DFT results

r²SCAN gives BaZnSi3O8 (space group P-1) an energy of formation of -2.91 eV per atom.

HSE06 predicts that PtSe4Sn5 (space group I4/mmm, no. 139) has a calculated band gap with spin-orbit coupling of 0.00 eV.

r²SCAN gives a lattice vacancy next to a H interstitial defect in diamond-cubic Ge a transition level above valence band (0/-1) of 0.05 eV, a transition level above valence band (-1/-2) of 0.26 eV and a transition level above valence band (-2/-3) of 0.47 eV.

r²SCAN gives GaNO2Zn2 (space group Cmc21, no. 36) (remark: without LO-TO splitting) a top optical phonon of 721 cm⁻¹.

r²SCAN+rVV10 gives amorphous Si66La34 oxide (remark: a learned potential made the glass) a mean Born charge (La) of 3.97 e, a mean Born charge (O) of -1.91 e and a mean Born charge (Si) of 3.26 e.

r²SCAN gives CIn2NZr4 (space group P-3m1, no. 164) a resistivity times mean free path along worst axis of 49.0 ×10⁻¹⁶ Ω m².

r²SCAN+U predicts that B2MnO8Si2 (space group P321, no. 150) has a bulk modulus of 147 GPa.

PBEsol gives neutral antisite Ni on the Fe sublattice (next to 4 Fe, 4 Ni and 4 Pd) in Fe3Ni3PdPt (space group P4mm, no. 99) (32-atom cell, from the pure elements) a defect formation energy of 0.04 eV.

r²SCAN gives ordered RuGa0.5Al0.5 (space group P4/mmm, no. 123) a wavelength (dip in reflectance) of 570 nm and a reflectance (dip in reflectance) of 22 %.

r²SCAN predicts that TiFe6Ge (space group P4/mmm) has a unscreened plasma energy of free electrons of 4.02 eV, a least unscreened plasma energy over polarisations of 3.38 eV, a lowest plasmon of 16.78 eV, a plasmonic quality −ε1/ε2 at 633 nm of 0.00, a sunlight absorbed by an opaque piece of 41 % and a daylight through a 10 nm film of 23 %.

r²SCAN+rVV10 predicts that KTe5Tl (space group Cm, no. 8) has a permittivity at 633 nm (ε1) of 9.7 and a permittivity at 633 nm (ε2) of 22.

HSE06+D3 gives Al3B3N5P (space group Cm, no. 8) (remark: doubtful: a reported test of magnetic order or of stability may not show what is said of it) a calculated widest gap near the Fermi level of 2.766 eV and a calculated gap between filled and empty levels of 2.766 eV.

r²SCAN gives CuMgO8S2 (space group P21/c, no. 14) (at 600 K) a lattice thermal conductivity within one 100 nm grain (a) of 1.9 W/(m K), a lattice thermal conductivity within one 100 nm grain (b) of 2.1 W/(m K) and a lattice thermal conductivity within one 100 nm grain (c) of 2.2 W/(m K).

r²SCAN predicts that BiCuO2 (space group C2/m, no. 12) has a static permittivity of 26.7.

r²SCAN with HSE06 band edges predicts that a C substitutional on O in LaO3Rh (space group Pnma, no. 62) (site 4c at 0.48 0.25 0.6, in the growth that favours it most) (remark: further charges may be stable) has a formation energy with Fermi level in mid gap of 5.53 eV.

r²SCAN with spin–orbit coupling gives BMn2Pd6 (space group Fm-3m, no. 225) a spin magnetisation of 0.85 T.

HSE06 predicts that B3GeO7Rb (space group Pna21, no. 33) has a calculated least direct gap of 6.70 eV and a calculated band gap with spin-orbit coupling of 6.70 eV.

r²SCAN gives In5Y3 (space group Cmmm, no. 65) an absorption of a small sphere in water (400 to 700 nm) of 15 μm²/μm³ and an absorption of a small sphere in water (700 to 1350 nm) of 4.4 μm²/μm³.

r²SCAN gives CuMg2Pd3 (space group P4/mmm, no. 123) a reflectance (450 nm) of 57 %, a reflectance (550 nm) of 61 %, a reflectance (633 nm) of 65 % and a reflectance (650 nm) of 66 %.

HSE06 gives MnO4V (space group Cmcm, no. 63) a largest atomic moment of 3.35 μB, a magnetisation of 0.00 T and a lead of parallel spins over the best other order of -46 meV per magnetic atom.

r²SCAN predicts that the (110) facet of AlCo2Ta (space group Fm-3m, no. 225) has a work function of 4.63 eV.

DD-RSH-CAM predicts that antisite F on the O sublattice in BaC2Ca2F2O6 (space group Cmcm, no. 63) (site 16h at 0.2 0.16 0.13) has a transition level above valence band (+1/-1) of 5.73 eV and a transition level below conduction band (+1/-1) of 4.21 eV.

r²SCAN predicts that As4Co4Hf2Zr (space group Pm, no. 6) has an energy of formation of -0.65 eV per atom.

r²SCAN gives BrHNa2S (space group P21/m, no. 11) a mean electron mass of 0.36 electron masses.

r²SCAN predicts that La3RhSe2 (space group Immm, no. 71) has an energy of formation of -1.74 eV per atom.

r²SCAN predicts that NTa2Zn4 (space group P3, no. 143) has a density of 10.84 g/cm³, an energy above competing phases of 76 meV/atom, a cohesive energy of 4.19 eV/atom and a states at Fermi level of 0.28 per eV per atom.

r²SCAN predicts that Ag8S6Si (space group Pmn21, no. 31) has an energy above hull of 0.0 meV/atom, a cohesive energy of 3.32 eV/atom and a density of 6.04 g/cm³. When Ag8S6Si (Pna21) is measured, the density is 5.99 g/cm³ (298 K, directly measured, below X-ray density).

HSE06 gives GaPd2Y3 (space group P4/mmm, no. 123) a density of states within about 0.2 eV of the Fermi level of 0.449 states/eV per atom.

r²SCAN gives Cu2IrMg3Y3 (space group P-62m, no. 189) a plasma frequency of 3.42 eV, a rms Fermi velocity of 3.27 ×10⁵ m/s, a resistivity times mean free path of 15.3 ×10⁻¹⁶ Ω m², a lowest plasma frequency of 2.70 eV, a highest plasma frequency of 4.52 eV and a resistivity times mean free path along best axis of 9.58 ×10⁻¹⁶ Ω m².

r²SCAN+U predicts that Nb3Ni5O12 (space group R3, no. 146) has an energy of formation of -2.06 eV per atom.

PBE0 predicts that α-AgGaO2 (space group R-3m) has an elastic constant C33 of 447 GPa, an elastic constant C44 of 13.7 GPa and an elastic constant C66 of 80.6 GPa.

RS-DDH predicts that Ba6Se5Te3Zr (space group Fmm2, no. 42) has a calculated smallest direct gap of 2.671 eV.